{"formula": "Ge3Te4", "sg": "R-3m, no. 166", "xc": "rev-vdW-DF2", "conventional cell volume (hexagonal axes, 21 atoms) [Å³]": 578.8}
{"formula": "Cs2Pd3Se5", "sg": "P-6m2, no. 187", "xc": "HSEsol", "conventional cell volume [Å³]": 295.1, "number of formula units Z": 1}
{"formula": "KGdP4O12", "sg": "P21, no. 4", "xc": "r2SCAN", "conventional cell volume [Å³]": 482.0, "number of formula units Z": 2}
{"formula": "ordered NaCl0.5Br0.5", "sg": "P-4m2, no. 115", "xc": "PBEsol", "conventional cell volume [Å³]": 128.2, "number of atoms in the cell": 4}
{"formula": "Nb3W3Mo2", "sg": "Cmm2, no. 35", "xc": "PBEsol", "conventional cell volume [Å³]": 259.0, "number of formula units Z": 2, "volume per atom [Å³]": 16.18}
{"formula": "Y4SbS3", "sg": "I4/mmm, no. 139", "xc": "r²SCAN+SOC", "conventional cell volume (16 atoms) [Å³]": 375.9, "volume per atom [Å³]": 23.49}
{"formula": "ZrAl31Bi16Sb16", "sg": "C2, no. 5", "xc": "r²SCAN+rVV10", "conventional cell volume (Z = 2) [Å³]": 3928}
{"formula": "Cs2AuI", "sg": "R3m, no. 160", "xc": "WC", "conventional cell volume (hexagonal axes) [Å³]": 604.7, "number of atoms in the cell": 12}